* Th₂GeSe (No. 166): r2SCAN+rVV10 resistivity–mean free path product along the worst axis 15.8 ×10⁻¹⁶ Ω m²
* ScZr₆In (No. 187): DFT-r2SCAN (remark: metallic, and in good metals electrons carry most of the heat) B/G ratio 2.05, longitudinal wave speed cL 4.84 km s⁻¹, speed of sound (transverse waves) 2.63 km s⁻¹, vm 2.94 km s⁻¹, ΘD 307 K, minimum lattice contribution to the thermal conductivity 0.69 W m-1 K-1
* Mg₂AuGa₂ (No. 12): DFT-r2SCAN first-neighbor distance r(Ga–Ga) 2.49 Å, minimum Au–Ga interatomic distance 2.61 Å, minimum Mg–Au interatomic distance 2.72 Å
* Mg₄HfPd₅ (No. 123): DFT-r2SCAN resistivity–mean free path product along the worst axis 11.0 ×10⁻¹⁶ Ω m²
* NbVW2S8 (Pmm2): r2SCAN+rVV10 elastic modulus c11 220 GPa, elastic modulus c12 9.1 GPa, elastic modulus c13 55.7 GPa, elastic modulus c22 53.0 GPa, elastic modulus c23 9.6 GPa, elastic modulus c33 215 GPa
* PtGaTaO₆ (No. 102): DFT-r2SCAN mean polar LO phonon energy 69 meV
* LiBr·H₂O (No. 63): DFT-r2SCAN static εr 9.0
* cubic antiperovskite Ca₃AuN: DFT-r2SCAN L* 45, CIELAB a* 15, yellowness (b*) -25, C* 29
* Si₃₆.₃₆N₁₈.₁₈O₄₅.₄₅ glass (at.%), Ni substituting for Si, mean over sites, Fermi level at the valence band's top, against fcc Ni and Si: DFT-r2SCAN (remark: the same calculation in HSE06 failed its lab check in oxides; a learned potential made the glass) formation energy of the 0 charge state 7.27 eV, formation energy of the -1 charge state 7.99 eV, formation energy of the -2 charge state 10.47 eV
* LaSiBO5 (P31), interstitial H, in the growth that favours it most: r2SCAN with HSE06 band edges ΔEf(q = +1) with the Fermi energy at the VBM -1.86 eV, ΔEf(q = -1) with the Fermi energy at the VBM 6.26 eV
* BaZn₂ (No. 15): DFT-r2SCAN superconducting gap Δ 0.31 meV, relative spread of the superconducting gap 42 %, London penetration length 73 nm, ξ 190 nm, renormalized Sommerfeld coefficient γ0(1 + λep) 6.2 mJ/(K² mol of formula units), total DOS at the Fermi level (both spins) 0.50 per eV per atom
* TaMoRuPt (No. 47): r2SCAN+SOC mean density of states in a window of roughly ±0.4 eV centred on EF 0.711 states/eV per atom
* (0 1 0) Rb₂CdFCl₃ surface (No. 71), 12.9 Å film: DFT-PBEsol valence band maximum below the vacuum level 6.18 eV
* NiV₂S₄ (No. 12): PBEsol+SOC mean density of states in a window of roughly ±0.4 eV centred on EF 0.684 states/eV per atom
* ZrAgZn₂ (No. 225): DFT-r2SCAN elastic modulus c11 152 GPa, elastic modulus c12 96.0 GPa, elastic modulus c44 58.9 GPa
* Li₈TaO₆ (No. 2): DFT-r2SCAN B0 106 GPa
* ScTa₆Nb₂ (No. 164), +2% uniaxial strain along [11-20], other dimensions held: DFT-PBEsol mean density of states in a window of roughly ±0.2 eV centred on EF 1.255 states/eV per atom, strain energy 4.680 meV atom⁻¹, uniaxial stress (+ tensile, − compressive) 4.447 GPa
* KMoCl₆ (No. 8): r2SCAN+U+rVV10 Curie–Weiss temperature -3.9 K
* Sc7SbS5 (Cmcm): DFT-r2SCAN shear modulus 49.7 GPa, E-modulus 128 GPa, Poisson's ratio (μ) 0.28, density ρ 4.00 g/cm^3, bulk modulus (K) 98.1 GPa, A^U 0.41
* Ba₃GaO₄F (No. 140): DFT-PBEsol calculated lowest direct bandgap 4.229 eV
* TlCdPaBr₆ (No. 163): r2SCAN+rVV10 EFG tensor eigenvalue Vzz for Tl 5.05 ×10²¹ V/m², EFG asymmetry parameter η at the Tl site 0.00, EFG tensor eigenvalue Vzz for Cd 1.81 ×10²¹ V/m², EFG asymmetry parameter η at the Cd site 0.00, EFG tensor eigenvalue Vzz for Br 12.8 ×10²¹ V/m², EFG asymmetry parameter η at the Br site 0.82
* Na₂LiMnF₆ (No. 14): r2SCAN+U n(Mn 3d) per atom summed over filled states 4.8, Mn 3d-band center vs. VBM (occupied states) -3.91 eV, n(F 2p) per atom summed over filled states 5.7, F 2p-band center vs. VBM (occupied states) -3.77 eV
* CsNaCdS₂ (No. 119): PET-OMAD-S (machine-learned potential) lowest optical-branch frequency at the BZ center (negative for an imaginary mode) 41.22 cm^-1
* hcp Cu, +4.5% biaxial strain in the (0001) plane, other dimensions held: ADP (force field) lowest optical-branch frequency at the BZ center (negative for an imaginary mode) 107.1 cm^-1
* GdH₂Br (No. 166): r2SCAN+rVV10 shifted to the HSE06 gap real part of the refractive index at 589 nm with the electric field perpendicular to c 2.39, n (E ∥ c, λ = 589 nm) 2.22
* CdAlSbS (R3m): HSE06 + SOC undoped electrical conductivity over relaxation time at 600 K 0.00080 ×10¹⁸ per Ω m s, undoped electrical conductivity over relaxation time at 900 K 0.022 ×10¹⁸ per Ω m s
* Sr2RhTaO6 (I4/m): DFT-r2SCAN CBM effective mass 0.48 mₑ
* CaCr(CO3)2 (P-1): r2SCAN+U and HSE06 static εr 12.3
* TiVGaN (No. 164): DFT-r2SCAN n(Ga 4p) per atom summed over filled states 2.3, occupied Ga 4p band centre relative to EF -3.36 eV, n(N 2p) per atom summed over filled states 4.1, occupied N 2p band centre relative to EF -6.15 eV
* NdIrH6 (R-3m): DFT-r2SCAN volume per atom 9.0 A^3/atom
* Ga₁₄As₂₄Sb₁₄Se₄₈ glass: r2SCAN+rVV10 (remark: a learned potential made the glass) density ρ 4.884 g/cm^3, E-modulus 24.198 GPa, average coordination number 2.840, average bond distance 2.510 Å, E_form -0.236 eV atom⁻¹
* C₂₈H₃₂Br₂CuN₈O₂ (No. 2): DFT-HSE06 calculated Eg (direct) 3.98 eV